ilmenite LiNbO₃, +1.5% uniaxial strain parallel to [11̄00] by PBEsol+DMFT -> largest persistent d-electron local moment in the paramagnet 0.000 μ_B, max. instantaneous d moment 1.365 μ_B
Mn₂Co₄Ga₂C (101) surface [I4/mmm], 4.2 Å thick film by PBEsol+DMFT -> largest persistent d-electron local moment in the paramagnet 3.413 μ_B, max. instantaneous d moment 3.603 μ_B
Ba₃NiO₄ [R3̄c], +2% uniaxial strain parallel to [0001] by PBEsol+DMFT -> largest persistent d-electron local moment in the paramagnet 1.886 μ_B, max. instantaneous d moment 1.930 μ_B
Co₈Ag [I4/mmm], fixed Ir₈Ag cell by PBEsol+DMFT -> largest persistent d-electron local moment in the paramagnet 1.741 μ_B, max. instantaneous d moment 1.929 μ_B
VFeIrNi [Pmmm] by PBEsol+DMFT -> largest persistent d-electron local moment in the paramagnet 0.978 μ_B, max. instantaneous d moment 2.018 μ_B, QP mass enhancement 1.952
MnFeNi₆ [P4/mmm] by PBEsol+DMFT -> largest persistent d-electron local moment in the paramagnet 3.383 μ_B, max. instantaneous d moment 3.576 μ_B
Pt2PdNi3 [P3m1], (11-20) surface, 4.0 Å film by PBEsol+DMFT -> largest persistent d-electron local moment in the paramagnet 0.770 μ_B, max. instantaneous d moment 1.054 μ_B
anti-CdI2-type Ti₂O, -2% uniaxial strain parallel to [11̄00] by PBEsol+DMFT -> largest persistent d-electron local moment in the paramagnet 0.034 μ_B, max. instantaneous d moment 1.575 μ_B, QP mass enhancement 1.222
SrInFeF₆ [P3m1], fixed BaInFeF₆ cell by PBEsol+DMFT -> largest persistent d-electron local moment in the paramagnet 4.835 μ_B, max. instantaneous d moment 4.851 μ_B
TiB₂ [P6/mmm], fixed InB₂ cell by PBEsol+DMFT -> largest persistent d-electron local moment in the paramagnet 0.041 μ_B, max. instantaneous d moment 1.575 μ_B, QP mass enhancement 1.177
Fe5PtPd2Ni2 [P4mm], Co substituting for Fe (next to 4 Fe, 4 Ni and 4 Pd), 20% Co by PBEsol+DMFT -> largest persistent d-electron local moment in the paramagnet 2.673 μ_B, max. instantaneous d moment 2.852 μ_B
Ir₃PtCo₂ [P3m1] by PBEsol+DMFT -> largest persistent d-electron local moment in the paramagnet 1.176 μ_B, max. instantaneous d moment 1.761 μ_B, QP mass enhancement 2.118